First-principles data

With DFT (LDA), we obtain for IrSn2 [Fm-3m] (-1.5% (110) biaxial strain) a calculated E_gap of 0.00 eV. When unstrained IrSn2 (Fm-3m) is measured, the band gap is 0 eV (a metal, no gap).
Calculations on CuPt-ordered Ga2PAs [R3m] (under an applied pressure of 1 GPa) with GFN1-xTB (tight binding) yield a lowest ω_opt(Γ) (< 0 if imaginary) of 57.95 1/cm.
Calculations on 2H delafossite CuAlO2 with DFT-HSE06 yield a calculated E_gap of 3.48 eV.
Calculations on TiNbMoGa [P4mm] with DFT-PBEsol yield an electronic DOS in a window of about ±0.2 eV centered on the Fermi energy of 0.432 states/eV per atom, a mean magnitude of the group velocity on the Fermi surface of 3.318 10⁵ m/s, an arithmetic mean of the Voigt and Reuss shear moduli of 79.32 GPa, a Young's modulus (Voigt–Reuss–Hill average) of 206.7 GPa, a second-order elastic constant C11 of 285.7 GPa and a second-order elastic constant C12 of 127.1 GPa.
Calculations on AuCuAl2Se4 [I-4] (+2.25% shear strain between [100] and [001]) with DFT-PBEsol yield a lowest ω_opt(Γ) (< 0 if imaginary) of 19.70 1/cm.
With r2SCAN shifted to the HSE06 gap, we obtain for HfO(SO4) [C2/c] a zero-frequency electronic refractive index of 1.73, an electronic dielectric constant of 3.00, a refractive index at a wavelength of 589 nm of 1.75, a birefringence Δn at long wavelengths of 0.094, a Δn at 589 nm of 0.102 and a V-number of 53.
Calculations on HfTa2Mn3 [P4/mmm] with DFT-PBEsol yield a second-order elastic constant C13 of 124.2 GPa, a second-order elastic constant C33 of 417.6 GPa, a second-order elastic constant C44 of 71.16 GPa, a maximum site-projected spin moment of 0.133 μ_B, a VRH Poisson's ratio of 0.312 and a longitudinal acoustic velocity (polycrystalline average) of 5.100 km s⁻¹.
Calculations on La2Cu3Au [Fmmm] with DFT-r2SCAN yield a modulus of rigidity of 18.2 GPa, an elastic modulus (E) of 50.7 GPa, a transverse contraction ratio of 0.39, a mass density of 8.50 g cm⁻³, a bulk modulus of elasticity of 73.9 GPa and a universal anisotropic index of 0.36.
With RS-DDH, we obtain for C22H25Br2NO2S2Pb [P-1] a calculated E_gap of 3.53 eV.
With DFT-r2SCAN, we obtain for Zn4Ta2O9 [P-3c1] a modulus of rigidity of 57.1 GPa, an elastic modulus (E) of 155 GPa, a transverse contraction ratio of 0.35, a mass density of 7.77 g cm⁻³, a bulk modulus of elasticity of 177 GPa and a universal anisotropic index of 0.88.
With SG4, we obtain for TiAuZnSn [Pmmm] a lowest ω_opt(Γ) (< 0 if imaginary) of 55.01 1/cm.
With DFT-HSE06, we obtain for the (100) surface of LaCu2GaGe [P4/nmm] (6.3 Å film) a calculated E_gap of 0.00 eV.
Calculations on a missing O atom in Na2Ga2GeO6 [C2/m] (Wyckoff position 8j (0.22, 0.16, 0.69)) with DFT-HSE06 (remark: further charges may be stable) yield a (2+/+) charge transition level above the VBM of 3.07 eV, a (2+/+) charge transition level below the CBM of 2.08 eV, a (+/0) charge transition level above the VBM of 3.22 eV and a (+/0) charge transition level below the CBM of 1.93 eV.
With r2SCAN+rVV10 with HSE06 band edges, we obtain for substitutional N on the S site in MgGa2Se2S2 [R-3m] (remark: further charges may be stable) an emission linewidth at room temperature for electron capture by the 0 charge state of 0.45 eV.
With DFT-r2SCAN, we obtain for Pd9Pt2Sb [P4/mmm] a Fermi-level density of states of 0.99 per eV per atom.
With DFT-r2SCAN, we obtain for ScAlSn [Cmcm] a bare intraband plasma frequency ħω_p of 4.07 eV, a smallest principal Drude plasma energy ħω_p of 3.75 eV, a lowest plasmon excitation energy of 14.63 eV, a solar absorptance of an opaque sample of 42 %, a luminous transmittance T_lum for a 10 nm thin film of 21 % and a hyperbolic spectral bandwidth Δ(ħω) of 0.00 eV.